Calculated properties

Formula, Space group, Method, m* of holes parallel to the (001) plane [mₑ], m_h* (∥ c) [mₑ]
tetragonal CrAg2O4, I-42m, r2SCAN, 4.0, 1.4